Calculated properties

- La₄Au₂O (Cmce, orthorhombic): r²SCAN resistivity times mean free path along worst axis 56.4 ×10⁻¹⁶ Ω m²
- MgPd14Bi (P4/mmm): r²SCAN resistivity times mean free path along worst axis 13.2 ×10⁻¹⁶ Ω m²
- BaSr₅Au₆ (Cmmm, orthorhombic): r²SCAN resistivity times mean free path along worst axis 13.9 ×10⁻¹⁶ Ω m²
- Ag₃RhBr₂F₆ (C2/m, monoclinic): r²SCAN resistivity times mean free path along worst axis 95.7 ×10⁻¹⁶ Ω m², spin polarisation of current -11 %
- SrScGa2Al2 (P-3m1): r²SCAN resistivity times mean free path along worst axis 18.4 ×10⁻¹⁶ Ω m²
- Ti₄MoGa₃ (I4/mmm, tetragonal): r²SCAN resistivity times mean free path along worst axis 25.9 ×10⁻¹⁶ Ω m²
- Pd₃Ag₂Zn (Cmmm, orthorhombic): r²SCAN resistivity times mean free path along worst axis 16.4 ×10⁻¹⁶ Ω m²
- Ag₆Au₂Zn (C2/m, monoclinic): r²SCAN resistivity times mean free path along worst axis 11.8 ×10⁻¹⁶ Ω m²